Q: What does r²SCAN give for ZrAgAl (0001) (#187) (AgAl-terminated, with Zr beneath)?
A: The electron work function is 4.68 eV.

Q: What does r²SCAN give for Li₂Ti₅N₇ (1 0 -1) (#12)?
A: The electron work function is 3.16 eV.

Task: estimate the optPBE-vdW result for Hf₄SnC₂Se (11-20) (#187) (6.7 Å film).
Answer: electron work function 3.89 eV

Task: estimate the r²SCAN result for SrSc₂In₃ (1 0 1) (#123) (6.9 Å film).
Answer: electron work function 3.46 eV

Q: What does r²SCAN give for the (0001) surface of Au2NbVS4 (P-6m2) (ending in S over V)?
A: The electron work function is 5.99 eV.

Q: What does HISS give for Pd₅Ni (1 0 1) (#123) (5.3 Å film) (remark: doubtful)?
A: The electron work function is 4.73 eV.

Task: estimate the optB86b-vdW result for the (010) surface of TiV2C2 (Immm) (8.0 Å film).
Answer: electron work function 4.26 eV

Q: What does r²SCAN give for ScTiTaOs₄Al (1 1 3) (#123)?
A: The electron work function is 4.33 eV.